Calculated properties

- RhAsS (space group F-43m, No. 216): DFT-r2SCAN unit cell volume (Z = 4) 204.6 Å³, volume per atom 17.05 Å³
- Fe2CoPd2 (space group I4mm, No. 107): DFT-r2SCAN unit-cell volume (Z = 2) 132.1 Å³
- Sr4PbSeI2 (space group P2/m): SevenNet-0 (machine-learned potential) (remark: doubtful: it relaxed to a cell whose proportions differ from the given one's by over 8%) unit cell volume 311.2 Å³, number of atoms in the cell 8
- AuCuSn2 (space group P-6m2, No. 187): DFT-PBE volume of the conventional unit cell (Z = 2) 172.3 Å³